First-principles data

formula, space group, system, functional, result
(112) InCrO₄ surface, Cmcm, "O termination above O, O, O and Cr", r2SCAN+U, local magnetic moment of the topmost Cr atoms 0.75 μB
(40-1) NiCr₂Se₄ surface, C2/m, "Se termination above Cr, Se and Ni", r²SCAN, local magnetic moment of the topmost Cr atoms 2.84 μB; local magnetic moment of the topmost Ni atoms 1.14 μB
(103) Sr₂Cu₂CoO₂S₂ surface, I4/mmm, a half-occupied layer of OS₂ termination above Cu, r²SCAN, local magnetic moment of the topmost Co atoms 2.21 μB
V3GaN, Cmcm, "(130) surface, ending in Ga over 3 V", r²SCAN, local magnetic moment of the topmost V atoms 0.88 μB
(10-10) Zr₃Fe₃GaGe₂ surface, P-62m, Zr termination above Ge, r²SCAN, local magnetic moment of the topmost Fe atoms 2.93 μB
(010) SrIrO₄ surface, Pbcm, a half-occupied layer of O termination above Sr, r²SCAN, local magnetic moment of the topmost O atoms 0.34 μB
(01-12) chromium(III) sulfate surface, R-3, O termination above O and O, r2SCAN+U, local magnetic moment of the topmost Cr atoms 2.37 μB
URuSb2, P4/nmm, "(001) surface, ending in half a plane of Sb over U", r²SCAN, local magnetic moment of the topmost U atoms 2.36 μB
YbVO4, I41/amd, "(110) surface, ending in 2 O over YbV", r²SCAN, local magnetic moment of the topmost Yb atoms 0.91 μB
(0001) ilmenite-type CoMnO₃ surface, -, Co termination above 3 O, r2SCAN+U, local magnetic moment of the topmost Co atoms 2.40 μB; local magnetic moment of the topmost Mn atoms 2.55 μB
(111) plutonium hexaboride surface, Pm-3m, 3 B termination above Pu, r²SCAN, local magnetic moment of the topmost Pu atoms 4.84 μB
FeAlO(PO₄), P2₁/c, "(010) face, O termination above AlO₂", r2SCAN+U, local magnetic moment of the topmost Fe atoms 3.22 μB